Calculated properties

Formula, Symmetry, Functional, Highest longitudinal piezoelectric constant e [C/m2], Highest longitudinal piezoelectric charge constant d [pC/N], Largest piezoelectric shear constant d [pC/N], Unsigned hydrostatic piezo coefficient dh [pC/N], Longitudinal g_max [mV m/N], Highest electromechanical coupling constant K² (thickness mode) [%]
KTbP4O12, P21, r²SCAN, 0.34, 4.7, 6.9, 3.4, 69.0, 1.7
wurtzite-derived N3PZn2, -, r²SCAN, 0.96, 3.4, 4.3, 0.7, 32.1, 2.4